## γ-Sr<sub>2</sub>GeSe<sub>4</sub>, -2.25% biaxial strain parallel to (001), zero out-of-plane strain
DFT-PBEsol results
minimum optical phonon frequency ω<sub>min</sub> at the Γ point (imaginary modes negative): 39.26 1/cm
average high-frequency dielectric constant: 6.785
n<sub>avg</sub> (long-wavelength limit, mean over directions): 2.605